{"compound": "BaTcO3", "space_group": "Pm-3m", "system": "double counting: following, bands: r2scan, kelvin: 600", "method": "r2SCAN+DMFT at 600 K", "magnetic ions' share of the states at the poorer edge of the gap by DMFT, taken as 0 if there is no gap or a wide band sets it [%]": 71}
{"compound": "BaSrRuNbO6", "space_group": "Fddd", "system": "double counting: following, bands: pbesol, kelvin: 600", "method": "PBEsol+DMFT at 600 K", "magnetic ions' share of the states at the poorer edge of the gap by DMFT, taken as 0 if there is no gap or a wide band sets it [%]": 0.00}
{"compound": "MnFe2Al3", "space_group": "P4/mmm", "system": "double counting: fixed, bands: r2scan, kelvin: 600", "method": "r2SCAN+DMFT at 600 K with a fixed double counting", "magnetic ions' share of the states at the poorer edge of the gap by DMFT, taken as 0 if there is no gap or a wide band sets it [%]": 0.00}
{"compound": "Li5Fe2AlO8", "space_group": "C2", "system": "double counting: following, bands: pbesol, kelvin: 600", "method": "PBEsol+DMFT at 600 K", "magnetic ions' share of the states at the poorer edge of the gap by DMFT, taken as 0 if there is no gap or a wide band sets it [%]": 46}